Calculated properties

According to HSE06, N on S's site next to O on S's site in 2H-WS2 (space group P63/mmc) (remark: N_S–O_S(0) has its parts in two layers) has a magnetic moment (q = 0) of 1 μ_B.